formula  space group  case  theory  remark  result  lab value
fcc Ir  Fm-3m  +1.6% uniaxial strain along [110]  DFT (PBEsol)  -  electron-phonon coupling constant λ 0.408; electrons' mean free path at 300 K 8.791 nm  unstrained Ir (Fm-3m): electron–phonon coupling constant = 0.33 (by McMillan's formula, from Tc and Debye temperature with mu* = 0.13)
B$_{4}$ScV  Immm, orthorhombic  -  DFT (r2SCAN)  -  electron-phonon coupling constant λ 0.125; electrons' mean free path at 300 K 21.98 nm  -
Mo$_{2}$Si$_{6}$V  C222, orthorhombic  lattice fixed to that of Ti$_{2}$VSi$_{6}$  DFT (PBEsol)  -  electron-phonon coupling constant λ 0.203; electrons' mean free path at 300 K 8.350 nm  -
MgScAu2  Fm-3m  -  DFT (r2SCAN)  doubtful: two programs disagree under PBEsol  electron-phonon coupling constant λ 0.462  -